Computed values

Q: What does CHGNet 0.3.0 (machine-learned potential) give for Cu2HgGeSeTe3 [No. 8]?
A: The unit-cell volume (Z = 2) is 447.8 Å³.

Q: What does PBE give for TaMo3 [No. 65]?
A: The unit-cell volume is 130.3 Å³, the number of atoms in the cell is 8 and the volume per atom is 16.29 Å³.

Q: What does LDA give for Sc2AgAl [No. 225]?
A: The unit-cell volume is 301.3 Å³, the number of formula units Z is 4 and the volume per atom is 18.83 Å³.

Task: estimate the HISS result for Mo4Co3 [P6/mmm].
Answer: unit-cell volume (7 atoms) 89.50 Å³

Task: estimate the PBEsol result for VW3C4 [No. 42].
Answer: unit-cell volume (32 atoms) 320.2 Å³

Q: What does vdW-DF2 give for olivine-type beryllium aluminate?
A: The unit-cell volume is 241.6 Å³, the number of formula units Z is 4 and the volume per atom is 8.630 Å³.

Task: estimate the SOGGA result for V3NiPt [No. 63].
Answer: unit-cell volume 253.3 Å³, number of atoms in the cell 20 and volume per atom 12.67 Å³

Q: What does SevenNet-l3i5 (machine-learned potential) give for SiSn [F-43m]?
A: The unit-cell volume is 223.6 Å³, the number of formula units Z is 4 and the volume per atom is 27.94 Å³.

Q: What does rev-vdW-DF2 give for GeBiSbSe4 [No. 8]?
A: The unit-cell volume (Z = 4) is 746.5 Å³.

Q: What does PET-OMat-S (machine-learned potential) give for CdB [No. 194]?
A: The unit-cell volume is 63.65 Å³ and the number of formula units Z is 2.

Task: estimate the r2SCAN result for Co13Ga3 [No. 38].
Answer: unit-cell volume 362.9 Å³ and number of atoms in the cell 32

Task: estimate the LDA result for Y6ScGaN8 [C2/m].
Answer: unit-cell volume 416.8 Å³, number of formula units Z 2 and volume per atom 13.02 Å³

Q: What does r2SCAN give for Ba10Ni5O17 [No. 71]?
A: The unit-cell volume (64 atoms) is 1022 Å³.

Task: estimate the EAM (force field) result for bcc titanium.
Answer: unit-cell volume (2 atoms) 35.67 Å³ and volume per atom 17.84 Å³

Q: What does PBE give for K2CuNbSe4 [Fddd]?
A: The unit-cell volume (Z = 8) is 1948 Å³.

Task: estimate the PET-OMat-S (machine-learned potential) result for NiCuAl2 [No. 44].
Answer: unit-cell volume 103.9 Å³ and number of atoms in the cell 8

Task: estimate the r2SCAN result for La3Si2 [No. 65].
Answer: unit-cell volume (Z = 2) 288.5 Å³

Q: What does r2SCAN give for MgAl3B3O10 [P-1]?
A: The unit-cell volume is 535.2 Å³ and the number of atoms in the cell is 68.

Task: estimate the r2SCAN+U result for Mg2MnNb2O8 [No. 15].
Answer: unit-cell volume 592.3 Å³ and number of formula units Z 4

Task: estimate the HSE06 result for La2LuY3Bi6 [No. 12].
Answer: unit-cell volume (24 atoms) 788.1 Å³

Q: What does PBEsol give for In2AgP [No. 63]?
A: The unit-cell volume is 341.6 Å³, the number of atoms in the cell is 16 and the volume per atom is 21.35 Å³.

Task: estimate the r2SCAN result for Zn2Sn2AsP3 [No. 160].
Answer: unit-cell volume (hexagonal axes) 559.0 Å³ and number of formula units Z 3

Task: estimate the r2SCAN result for BeCuGaTe3 [Cc].
Answer: unit-cell volume 617.0 Å³ and number of atoms in the cell 24

Task: estimate the r2SCAN result for γ-tellurium dioxide.
Answer: unit-cell volume (Z = 4) 190.1 Å³

Q: What does HSEsol give for sodium metasilicate (Na2SiO3) [No. 36]?
A: The unit-cell volume (Z = 4) is 301.7 Å³.

Task: estimate the r2SCAN result for ScAlGe [No. 63].
Answer: unit-cell volume (Z = 4) 214.4 Å³ and volume per atom 17.87 Å³

Q: What does LDA give for Al3Ga2PAs4 [No. 44]?
A: The unit-cell volume is 435.5 Å³ and the number of atoms in the cell is 20.

Q: What does r2SCAN+rVV10 give for FeBrCl [No. 186]?
A: The unit-cell volume is 138.1 Å³ and the number of atoms in the cell is 6.

Task: estimate the MACE-MPA-0 (machine-learned potential) result for NaLiTi2O4 [C2/m].
Answer: unit-cell volume 164.6 Å³ and number of atoms in the cell 16

Task: estimate the r2SCAN result for Pb3SnSe3Te [No. 160].
Answer: unit-cell volume (hexagonal axes) 726.3 Å³ and number of formula units Z 3

Q: What does r2SCAN give for MnIr4 [I4/m] (remark: not the ground state)?
A: The unit-cell volume is 140.6 Å³ and the number of formula units Z is 2.

Task: estimate the PET-MAD-S 1.6 (machine-learned potential) result for Ga2AlAs2Bi [No. 119].
Answer: unit-cell volume (Z = 2) 308.2 Å³ and volume per atom 25.69 Å³